Crystal  Space group  Theory  Result
trigonal Ga3In2NO6  P3m1  r2SCAN  unit cell volume (24 atoms) 276.0 Å³
rhombohedral Ag3Cl8HgK3  R-3m  r2SCAN+rVV10  unit cell volume (hexagonal axes) 1178 Å³; number of atoms in the cell 45
cubic LiSb2  Fm-3m  r2SCAN+rVV10  unit cell volume 286.4 Å³; number of atoms in the cell 12
FrKScAgCl6  F-43m  TM  unit cell volume (40 atoms) 1105 Å³; volume per atom 27.63 Å³
trigonal Lu2O2Te  P-3m1  PBEsol  unit cell volume (5 atoms) 87.06 Å³
monoclinic CO16P3Sb4  Cm  vdW-DF-cx  unit cell volume 610.1 Å³; number of atoms in the cell 48
tetragonal BrIO8Rb2  I-4m2  MACE-MPA-0+D3(BJ) (machine-learned potential)  unit cell volume 484.0 Å³; number of atoms in the cell 24; volume per atom 20.17 Å³
rhombohedral CuGeSc  R3m  r2SCAN  unit cell volume (hexagonal axes, Z = 9) 450.4 Å³
B2 AuZn  -  PW91  unit cell volume 32.47 Å³; number of atoms in the cell 2
hexagonal AuLaO2  P63/mmc  PBEsol  unit cell volume 123.2 Å³; number of formula units Z 2
AgWO3(OH)·H2O  P21  r2SCAN+rVV10  unit cell volume 197.0 Å³; number of formula units Z 2; volume per atom 9.850 Å³
C14 Laves phase Na2Ba  P63/mmc  r2SCAN  unit cell volume 565.3 Å³; number of atoms in the cell 12
monoclinic lanthanum yttrium oxide  C2/m  vdW-DF-cx  unit cell volume 297.8 Å³; number of atoms in the cell 20
triclinic Mo3O36Sc17W  P1  r2SCAN  unit cell volume 644.1 Å³; number of formula units Z 1; volume per atom 11.30 Å³
tetragonal NiSi2Ti2  P4/mbm  r2SCAN-L  unit cell volume 137.8 Å³; number of formula units Z 2
Mn3B4  Immm  PBE  unit cell volume 111.3 Å³; number of formula units Z 2; volume per atom 7.950 Å³